At the r²SCAN level, V12NiPt3 in Pmmm, No. 47 shows a plasma frequency of 2.19 eV, a rms Fermi velocity of 1.53 ×10⁵ m/s, a resistivity times mean free path of 17.8 ×10⁻¹⁶ Ω m², a lowest plasma frequency of 2.00 eV, a highest plasma frequency of 2.35 eV and a resistivity times mean free path along best axis of 16.0 ×10⁻¹⁶ Ω m².